| Formula | Symmetry | System | Functional | Sommerfeld coefficient γ [mJ/(mol K²)] |
|---|---|---|---|---|
| FeAlSi | C2/m | - | PBEsol+DMFT | 7.791 |
| TiBr2I | Cmcm | - | PBEsol+DMFT | 18.928 |
| Ni$_{6}$Se | R$\bar{3}$m | - | PBEsol+DMFT | 37.415 |
| Sc$_{2}$MnCuSi$_{4}$ | Amm2 | on the lattice of Sc2MnCuGa4 | PBEsol+DMFT | 16.912 |
| D022 VAl$_{3}$ | - | - | PBEsol+DMFT | 3.168 |
| Co$_{5}$SnAs$_{2}$ | Immm | - | PBEsol+DMFT | 31.024 |
| Pt$_{2}$NiCu$_{3}$ | - | (001)-oriented film, about 11 Å thick (on the ordered crystal's own axes) | PBEsol+DMFT | 21.708 |
| La$_{3}$RuSn | Pm$\bar{3}$m | - | PBEsol+DMFT | 7.370 |
| IrCo$_{6}$Ti$_{5}$ | Cmmm | - | PBEsol+DMFT | 28.68 |
| Pt2CoAl3 | P4/mmm | - | PBEsol+DMFT | 9.972 |
| Co$_{3}$Al$_{2}$Ga | P$\bar{3}$m1 | - | PBEsol+DMFT | 7.506 |
| CoSn | P21/c | - | PBEsol+DMFT | 3.002 |
| Pt2NiAl3 | R3m | - | PBEsol+DMFT | 8.478 |
| CaYIr$_{2}$Rh$_{2}$ | Imm2 | - | PBEsol+DMFT | 12.498 |
| Ti$_{4}$NbCo$_{5}$ | P4/mmm | -1.6% biaxial strain in the (100) plane | PBEsol+DMFT | 42.65 |
| V$_{3}$CuN | Pm$\bar{3}$m | - | PBEsol+DMFT | 20.400 |